Computed values

Q: What does r2SCAN+rVV10 give for a random solid solution of Sn0.111Hf0.889Se2 [#164]?
A: The enthalpy of mixing is 16.6 meV/atom, the alloy interaction parameter is 0.505 eV per shared site, the crystal density is 7.17 g/cm³ and the volume expansion relative to Vegard's rule is 0.5 %.

Task: estimate the DFT-r2SCAN result for a random solid solution of (Ga0.625Y0.375)2O3 [#12] (remark: The cell didn't keep the structure that is given, since its atoms moved up to 1.2 Å from their sites, so its values are those of a distorted form).
Answer: enthalpy of mixing 82.2 meV/atom, alloy interaction parameter 0.877 eV per shared site, crystal density 5.47 g/cm³ and volume expansion relative to Vegard's rule 5.4 %

Task: estimate the DFT-r2SCAN result for a random solid solution of (Co0.75Fe0.25)2B [#140].
Answer: enthalpy of mixing -6.7 meV/atom, alloy interaction parameter -0.054 eV per shared site, net spin magnetic moment per atom 1.08 μB per atom, crystal density 8.05 g/cm³ and volume expansion relative to Vegard's rule 0.0 %

Task: estimate the r2SCAN+U result for a random alloy of Zn0.5Fe0.5Cr2O4 [Fd-3m].
Answer: enthalpy of mixing 2.3 meV/atom, alloy interaction parameter 0.063 eV per shared site, crystal density 5.19 g/cm³ and volume expansion relative to Vegard's rule 0.0 %

Q: What does DFT-r2SCAN give for a random alloy of Sc0.25Dy0.75AlO3 [Pnma]?
A: The enthalpy of mixing is 12.9 meV/atom, the alloy interaction parameter is 0.344 eV per shared site, the crystal density is 6.95 g/cm³ and the volume expansion relative to Vegard's rule is 0.3 %.

Task: estimate the DFT-r2SCAN result for a random alloy of Zr2Se0.75S0.25 [Pnnm].
Answer: enthalpy of mixing 5.9 meV/atom, alloy interaction parameter 0.095 eV per shared site, crystal density 6.96 g/cm³ and volume expansion relative to Vegard's rule 0.0 %

Q: What does DFT-r2SCAN give for a random alloy of Lu0.35Bi0.65VO4 [I41/a]?
A: The enthalpy of mixing is 5.2 meV/atom, the alloy interaction parameter is 0.138 eV per shared site, the crystal density is 7.07 g/cm³ and the volume expansion relative to Vegard's rule is 0.0 %.

Q: What does r2SCAN+U give for a random solid solution of Sr2V0.5Sn0.5O4 [#139]?
A: The enthalpy of mixing is 7.6 meV/atom, the alloy interaction parameter is 0.213 eV per shared site, the net spin magnetic moment per atom is 0.00 μB per atom, the crystal density is 5.45 g/cm³ and the volume expansion relative to Vegard's rule is 0.2 %.

Q: What does DFT-r2SCAN give for a random alloy of Cu2Cd0.75Zn0.25GeS4 [Pmn21]?
A: The enthalpy of mixing is 2.4 meV/atom, the alloy interaction parameter is 0.101 eV per shared site, the crystal density is 4.57 g/cm³ and the volume expansion relative to Vegard's rule is 0.0 %.